DFT results

optB86b-vdW run on Y2InSi2 in P4/mbm finished: density = 5.39 g/cm³, energy above competing phases = 14 meV/atom, states at Fermi level = 0.34 per eV per atom
r²SCAN+rVV10 run on a-HfO2–Ta2O5–BaO (48.5 mol% HfO2, 21.2 mol% Ta2O5, 30.3 mol% BaO) (remark: a learned potential made the glass) finished: density = 7.63 g/cm³
r²SCAN+U+rVV10 run on Cu3VO4 (copper(I) orthovanadate) in I-42m finished: density = 5.47 g/cm³, energy above competing phases = 13 meV/atom
DFT (r2SCAN) run on LaRuGe in P4/nmm finished: density = 7.80 g/cm³, energy above competing phases = -23 meV/atom, cohesive energy = 5.45 eV/atom, states at Fermi level = 0.81 per eV per atom